Simulation summary

According to a learned potential, quasi-harmonic to first order, at constant pressure, on a structure that the potential relaxed and DFT didn't, AlRhSb2O8 [Imm2] has a MLIP-predicted specific heat at constant pressure at 300 K of 205 J/(mol K).